Calculated properties

1. Cd on Ge(001): r2SCAN interfacial energy γ 0.640 J m-2
2. (320) BeHgTe2 surface (space group No. 33): r2SCAN+rVV10 surface energy σ 0.34 J m-2
3. Zn4RhSc (space group No. 216), neutral point defect Sc_{Rh}, 24-atom cell: HSE06 (remark: doubtful: the moment doesn't fit the electron count, so bands are partly filled on this k-mesh) calculated E_gap (HOMO-LUMO) 0.000 eV, total spin magnetic moment of the cell 2.23 μ_B, max. atomic spin moment m_s 0.580 μ_B
4. RbAlF4 (001) covered by cubic TaN (100): r2SCAN+rVV10 (remark: this method failed a lab check: work of separation) interfacial work of separation 0.230 J m-2
5. HfBaF6 (space group No. 67): HSE06 ε_inf 2.33, index of refraction 1.53, birefringence 0.017, reflectance R (hν < E_g) 0.043, electronic polarizability α_e 8.70 Å³ per formula unit
6. Al2ZnSe4 (space group No. 82), point defect Li_{Zn}: r2SCAN with HSE06 band edges (remark: further charges may be stable) number of unpaired electrons per defect of charge 0 1, number of unpaired electrons per defect of charge -1 0.00
7. Fm-3m Al(111) on P6/mmm TiB2(10-11), fit 2: r2SCAN+rVV10 interfacial work of separation 2.71 J m-2, d_min (film–substrate) 2.17 Å, ΔΦ (Al relative to TiB2) -0.477 eV
8. Zn3Ca (space group No. 62): r2SCAN shortest Zn–Zn bond length 2.55 Å, Ca–Zn nearest-neighbor distance 2.95 Å
9. Pt2Nb (space group No. 71): PBEsol calculated band-gap energy 0.00 eV
10. K3SbO4 (space group No. 13): r2SCAN modulus of elasticity in shear 21 GPa, elastic modulus (E) 57 GPa
11. Fm-3m Pt(111) on R-3 MgTiO3(0001): r2SCAN+rVV10 d_min (film–substrate) 2.55 Å, interfacial dipole 2.02 eV
12. Ba2Zr3S8 (space group C2/m), at 300 K: r2SCAN+rVV10 ω at 50% κ_ph accumulation 33 cm^-1, ω at 90% κ_ph accumulation 106 cm^-1